Simulation summary

1. Al2O3 (aluminum oxide) (space group Pnnm): DFT-PBEsol cell volume (Z = 2) 137.7 Å³, volume per atom 13.77 Å³